Simulation summary

With GGA-PBEsol, we obtain for orthorhombic Ga6AlPSb6 (space group Imm2) a conventional cell volume (28 atoms) of 761.7 Å³.
With PBE+D3(BJ), we obtain for rhombohedral InBP2 (space group R3) a conventional cell volume (hexagonal axes, Z = 9) of 705.9 Å³ and a volume per atom of 19.61 Å³.
Calculations on La16Pd15ZnSb32 (space group I-42m) with r2SCAN+rVV10 yield a conventional cell volume of 3274 Å³ and a number of atoms in the cell of 128.
With r2SCAN+U, we obtain for monoclinic Cu2Mg3O5 (space group C2/m) a conventional cell volume of 191.6 Å³ and a number of formula units Z of 2.
With SevenNet-0 (machine-learned potential), we obtain for rhombohedral CdAlBiTe (space group R3m) a conventional cell volume (hexagonal axes) of 420.9 Å³ and a number of atoms in the cell of 12.
Calculations on trigonal CsRb2AuF4 (space group P-3m1) with r²SCAN yield a conventional cell volume of 199.5 Å³ and a number of formula units Z of 1.
Calculations on cubic ReCu63 (space group Fm-3m) with r²SCAN yield a conventional cell volume of 2949 Å³ and a number of formula units Z of 4.
Calculations on Mn6ZnGaC2 (space group P4/mmm) with MACE-MPA-0 (machine-learned potential) yield a conventional cell volume of 115.6 Å³, a number of formula units Z of 1 and a volume per atom of 11.56 Å³.
With r²SCAN, we obtain for monoclinic YSc3O8 (space group Cm) a conventional cell volume of 267.4 Å³, a number of formula units Z of 2 and a volume per atom of 11.14 Å³.
With GGA-PBEsol, we obtain for trigonal In2AlAsSb2 (space group P3m1) a conventional cell volume of 183.1 Å³ and a number of atoms in the cell of 6.
With r²SCAN, we obtain for trigonal VMnFe (space group P3m1) a conventional cell volume (6 atoms) of 74.94 Å³.
Calculations on hexagonal Ta4GaAlC2 (space group P-6m2) with r²SCAN yield a conventional cell volume (8 atoms) of 113.7 Å³.
With r²SCAN, we obtain for α-CuInSe2 a conventional cell volume (Z = 4) of 392.5 Å³.
With r²SCAN, we obtain for tetragonal Ti5GeSi2 (space group I4/mcm) a conventional cell volume of 497.0 Å³ and a number of atoms in the cell of 32.
With r²SCAN, we obtain for monoclinic Li7Hf14N18 (space group C2/m) a conventional cell volume (78 atoms) of 858.0 Å³ and a volume per atom of 11.00 Å³.
Calculations on triclinic Bi6CoO12 (space group P-1) with r²SCAN yield a conventional cell volume of 565.8 Å³ and a number of atoms in the cell of 38.